[AFQMC on cohesion (with the RPA's size correction)] LiBeBO3 [P-1]: cohesive energy by AFQMC = 5.99 eV per atom, share of the cohesive energy that comes from correlation = 26 %